| formula | space group | theory | result |
|---|---|---|---|
| rhombohedral As4In7Sb3 | R3, rhombohedral | r²SCAN | cell volume (hexagonal axes, Z = 3) 1312 Å³ |
| tetragonal AgCo2Hf | P4/mmm, tetragonal | MS-B86bl | unit-cell volume 56.02 Å³; number of atoms in the cell 4 |
| tetragonal GeSn4Te5 | I4, tetragonal | PBEsol | unit cell volume 603.2 Å³; number of formula units Z 2 |
| monoclinic NiPd2RuSi8 | Cm, monoclinic | PBE | unit cell volume 370.3 Å³; number of atoms in the cell 24; volume per atom 15.43 Å³ |
| Mg4Hg2Te5S | P1 | PBEsol | unit-cell volume (Z = 1) 381.6 Å³ |
| Ag2HgSnSe4 | Pmn21 | PBEsol | unit cell volume (16 atoms) 437.9 Å³; volume per atom 27.37 Å³ |
| triclinic Co3F8 | P-1, triclinic | r2SCAN+U | unit cell volume 136.0 Å³; number of formula units Z 1 |
| tetragonal BaO6PbSnTi | P4_2/mmc, tetragonal | SevenNet-l3i5+D3(BJ) (machine-learned potential) | cell volume 267.2 Å³; number of formula units Z 2 |